When WCo3 (No. 139) is calculated with DFT-r2SCAN, the 5d-projected electron count per W site in the occupied bands is 5.0, the EF-referenced center of mass of the occupied W 5d partial DOS is -3.64 eV, the 3d-projected electron count per Co site in the occupied bands is 7.8 and the EF-referenced center of mass of the occupied Co 3d partial DOS is -2.27 eV.

When Cs2Tl2ZnF6 (No. 12) is calculated with DFT-r2SCAN, the energy spacing of the two uppermost valence bands is 0.20 eV.

When CuAl5Te8 (No. 5) (evaluated at temperature T = 300 K) is calculated with r2SCAN+rVV10, the grain-interior phonon thermal conductivity parallel to a at 100 nm grain size is 2.8 W/m·K, the b-axis lattice thermal conductivity of a single 100 nm grain is 2.8 W/m·K and the c-axis κph within one 100 nm crystallite is 2.9 W/m·K.

We ran DFT-r2SCAN on Eu(SeO3)Cl (No. 62) and found that its elastic stiffness constant C44 is 14.6 GPa, its elastic stiffness constant C55 is 30.3 GPa and its elastic stiffness constant C66 is 3.1 GPa.

We ran r2SCAN+rVV10 on Ba2CaGa2As4 (C2/m) and found that its size of the Ca NMR quadrupolar coupling CQ is 3.76 MHz, its maximum calcium nuclear quadrupole resonance (NQR) frequency is 0.805 MHz, its electric field gradient Vzz at Ga is -5.04 ×10²¹ V/m², its η of the EFG at Ga is 0.47, its size of the Ga NMR quadrupolar coupling CQ is 20.9 MHz and its maximum gallium nuclear quadrupole resonance (NQR) frequency is 10.8 MHz.

We ran HSE06 + spin-orbit coupling on β-potassium ditelluride (No. 194) and found that its σaa/τ at zero doping and T = 600 K is 2.4e-05 ×10¹⁸ per Ω m s, its σaa/τ at zero doping and T = 900 K is 0.0019 ×10¹⁸ per Ω m s and its intrinsic σ/τ along c at 600 K is 3.9e-05 ×10¹⁸ per Ω m s.

We ran TM on the neutral V_N defect (next to 1 Ge and 3 Zr) in Zr3Ge2SiN8 (No. 44) (supercell of 28 atoms) (remark: doubtful: the moment doesn't fit the electron count, so bands are partly filled on this k-mesh) and found that its calculated ε(lowest unoccupied) − ε(highest occupied) is 0.000 eV.

When Pt2RhAl (No. 123) is calculated with HSE12, the Debye temperature derived from elastic moduli is 392.6 K.

When GaSiPS (No. 156) is calculated with r2SCAN and r2SCAN+rVV10 (remark: signs depend on the cell's orientation), the 33 component of the linear electro-optic tensor r is 0.84 pm/V, the 51 component of the linear electro-optic tensor r is -0.55 pm/V, the 22 component of the linear electro-optic tensor r is -0.43 pm/V and the 13 component of the linear electro-optic tensor r is -0.31 pm/V.

When NaYTe4 (No. 125) is calculated with an optimally tuned hybrid (PBE-based), the optimally tuned short-range exact-exchange fraction is 29.0 % and the WF spread Ω for the orbital used to tune the hybrid is 3.41 Å².

When the (11-20) surface of Hf3ZrBi2As2 (P3m1) (5.9 Å film) is calculated with DFT-r2SCAN, the DOS near EF (about ±0.2 eV) is 0.382 states/eV per atom.

When KGeICl2 (No. 11) is calculated with r2SCAN+rVV10 shifted to the HSE06 gap, the n(0) is 2.08, the electronic contribution to the dielectric constant is 4.31, the refractive index at 589 nm is 2.25, the long-wavelength refractive-index anisotropy is 0.558, the birefringence at a wavelength of 589 nm is 0.868 and the threshold energy for direct absorption of 1 per micrometer is 3.01 eV.